{"compound": "SrRhSn", "space_group": "P4/nmm", "method": "r²SCAN+rVV10", "calculated band gap with spin-orbit coupling [eV]": 0.00}
{"compound": "HgNiO", "space_group": "Cmmm", "method": "DFT-r2SCAN", "calculated band gap with spin-orbit coupling [eV]": 0.00}
{"compound": "HfVSb", "space_group": "I4/mmm", "method": "DFT-r2SCAN", "calculated band gap with spin-orbit coupling [eV]": 0.00}
{"compound": "Sc5TaN6", "space_group": "C2/m", "method": "DFT-HSE06", "calculated band gap with spin-orbit coupling [eV]": 0.00}
{"compound": "TiNbAuZn", "space_group": "Pmmm", "method": "DFT-r2SCAN", "calculated band gap with spin-orbit coupling [eV]": 0.00}
{"compound": "Gd16Bi15PO48", "space_group": "R3", "method": "DFT-HSE06", "calculated band gap with spin-orbit coupling [eV]": 3.38}
{"compound": "Sc8CTe4S3", "space_group": "R-3m", "method": "DFT-HSE06", "calculated band gap with spin-orbit coupling [eV]": 0.00}
{"compound": "KIr2O2Cl6", "space_group": "Immm", "method": "r²SCAN+rVV10", "calculated band gap with spin-orbit coupling [eV]": 0.00}